compound; symmetry; system; theory; remark; result
Y3In5S12; P21/m; -; r²SCAN; -; cell volume per atom 22.6 Å³ per atom
SnNpK2Se4; P2/m; -; r2SCAN+rVV10; -; "effective mass of electrons along the crystallographic b axis 3.5 m₀; electron m* (∥ a) 6.3 m₀"
Ho2Si4CN6; P2_1/c; C-site P (P_{C}); r2SCAN with HSE06 band edges; further charges may be stable; emission linewidth at 300 K for hole capture by the 0 charge state 0.52 eV
orthorhombic HfGe2(001) contact on trigonal AgScSe2(10-14); -; -; r2SCAN+rVV10 with HSE06 band edges; this method failed a lab check: a barrier's change between two metals on one substrate; "Φ_Bn 0.65 eV; Φ_Bp 0.70 eV"